First-principles data

Boltzmann equation in r2SCAN gives BiRhO3 (Pnma) a mean width of the phonons, as a share of their frequency, at 300 K by the Boltzmann equation in r2SCAN of 11.40 %.